Simulation summary

HSE06+BSE predicts that scheelite GeHfO4 has a binding energy of the first direct exciton of 0.429 eV, an energy of the lowest optically active exciton of 5.868 eV and a n at 589 nm including e–h interaction of 2.096.
HSE06+BSE gives AgF6GaSn in P312 ((11-20) in-plane biaxial strain of -3%, no out-of-plane cell relaxation) a binding energy of the first direct exciton of 1.518 eV and a n at 589 nm including e–h interaction of 1.851.
G0W0+BSE gives F7K3Mg2 in I4/mmm a binding energy of the first direct exciton of 2.004 eV, an energy of the lowest optically active exciton of 9.669 eV, a photon energy at which the absorption coefficient reaches 10 μm⁻¹ of 9.466 eV, a reflectivity at 589 nm of 2.839 %, an optical constant n at 589 nm of 1.405 and an optical constant n at 193 nm of 1.475.
G0W0+BSE gives ordered Ba0.5Sr0.5O2 in C2/m a binding energy of the first direct exciton of 2.017 eV, a reflectivity at 589 nm of 7.970 % and an optical constant n at 589 nm of 1.787.